DFT results

When Co2NiGa3 (P4/mmm) is calculated with r2SCAN (remark: doubtful), the longest Ga–neighbour distance in the first coordination sphere is 3.100 Å.